Calculated properties

With DFT-r2SCAN, we obtain for CaCo5As3 (calcium cobalt arsenide) [Cmcm] a net magnetic moment of 0.0 μB per atom.

Calculations on Y2CoIrSi4 (yttrium cobalt iridium silicide) [Amm2] with DFT-r2SCAN yield an elastic constant (C44) of 61.7 GPa, an elastic constant (C55) of 65.0 GPa and an elastic constant (C66) of 44.9 GPa.

With r2SCAN+rVV10, we obtain for a Mg(0001) [P63/mmc]/IrSb3(110) [Im-3] stack a shortest distance across of 2.52 Å.

Calculations on Bi3SbSe6 [P21/m] (wavelength: 430, thickness: 500, diameter: 20, bias: 1.2, gap: HSE06, bands: semilocal) with a photodiode's simulation (drift-diffusion, with HSE06's gap and AMSET on r2SCAN's bands) yield a photodiode bandwidth of 5.88 GHz, a quantum efficiency at 430 nm of 100 %, a bandwidth-efficiency product of 5.88 GHz and a saturation current density of 2878.1 A/cm².

With DFT-HSE06, we obtain for ordered Cd0.6Zn0.4Te [R3m] ([11-20] axis strained by +3%, remaining dimensions unchanged) a lowest optical phonon at the zone centre (negative if imaginary) of 24.32 cm⁻¹.

Calculations on LiAgHgSiTe4 [Pc] with SevenNet-l3i5 (machine-learned potential) yield a lowest optical phonon at the zone centre (negative if imaginary) of 22.43 cm⁻¹.

With DFT-r2SCAN, we obtain for Pd6CuSn2 [P42/mnm] a states at Fermi level with spin-orbit coupling of 0.39 per eV per atom.

With r2SCAN+rVV10, we obtain for In2SbSe5 [P3m1] a formation energy of -0.5 eV per atom.

Calculations on BaIr4In2Sn4 intermetallic [I-42m] with DFT-r2SCAN yield a nearest neighbours (Ir–Sn) of 2.58 Å, a nearest neighbours (Ir–In) of 2.80 Å and a nearest neighbours (Ba–Sn) of 3.44 Å.

With r2SCAN+rVV10, we obtain for LiAl6Si [R-3m] a formation energy of 0.1 eV per atom.

Calculations on BaRuAs (barium ruthenium arsenide) [P4/nmm] with r2SCAN+rVV10 yield an electrons per atom (filled shells, Ba 5p) of 6.0, a band centre from the Fermi level (filled shells, Ba 5p) of -14.12 eV, an electrons per atom (filled shells, Ru 4d) of 7.6, a band centre from the Fermi level (filled shells, Ru 4d) of -2.38 eV, an electrons per atom (filled shells, As 4s) of 1.6 and a band centre from the Fermi level (filled shells, As 4s) of -11.61 eV.

Calculations on Sr2FeAlO6 (strontium iron aluminum oxide) [P4/mmm] with r2SCAN+U yield a mean phonon frequency (Sr) of 140 cm-1, a mean phonon frequency (Fe) of 297 cm-1, a mean phonon frequency (Al) of 342 cm-1 and a mean phonon frequency (O) of 379 cm-1.

With HSE06+SOC, we obtain for SnGeTe2 [R-3m] a undoped Seebeck coefficient (300 K) of 110 μV/K, a undoped Seebeck coefficient (600 K) of 91 μV/K and a undoped Seebeck coefficient (900 K) of 53 μV/K.

With DFT-r2SCAN, we obtain for ordered In0.25Al0.75N [Cm] a density of 4.50 g/cm³, an energy above competing phases of 85 meV/atom and a cohesive energy of 5.20 eV/atom.

With DFT-HSE06, we obtain for YScTa2Ir4Sb2P2 [Pm] a formation energy of -0.9 eV per atom.

With DFT-PBEsol, we obtain for the (10-10) surface of Ba2Au6ZnGa [R-3m] (7.9 Å film) a surface energy of 0.7 J/m².

Calculations on Cu2Na2B12O21 [C2/c] with r2SCAN+U yield an energy above hull of 3 meV/atom and a density of 2.74 g/cm³.

With r2SCAN+rVV10 with HSE06 band edges, we obtain for CuHg2AlTe4 (copper mercury aluminum telluride) [Pmn21] a p type limit above valence band of 0.06 eV and a n type limit below conduction band of 0.40 eV.

Calculations on Ag2NiF8 (silver nickel fluoride) [P21/c] with r2SCAN+U yield a gap slope with pressure of -51.5 meV/GPa, a calculated gap slope with log volume of 1.79 eV, a calculated least direct gap slope with log volume of 1.65 eV, a log moment slope with log volume of -0.05 and a hydrostatic bulk modulus of 34.7 GPa.

Calculations on a (0 0 1) slab of LaZn2AlGe (lanthanum zinc aluminum germanide) [P4/nmm] (terminated by a half layer of Zn, with Ge beneath) with DFT-r2SCAN yield a tensile surface stress averaged over directions of 0.2 N/m.

With DFT-r2SCAN, we obtain for LiGaRh4O8 (lithium gallium rhodium oxide) [F-43m] a strongest Raman line of 578 cm-1, a strongest Raman line percent of area of 42, a strongest Raman line efficiency of 2500 ×10⁻⁹ per cm per sr, a total Raman efficiency of 5900 ×10⁻⁹ per cm per sr and a mean electronic permittivity of 6.56.

With DFT-r2SCAN, we obtain for a (1 0 3) slab of PrNiRhAs2 (praseodymium nickel rhodium arsenide) [P4/nmm] a surface energy of 1.1 J/m².

Calculations on YLaRbKTe3S [Pm] with DFT-PBEsol yield a static dielectric constant of 13.

With DFT-HSE06, we obtain for a (11-20) slab of Tl3OAt [P63/mmc] (10.8 Å thin film) a calculated band gap of 2.1 eV.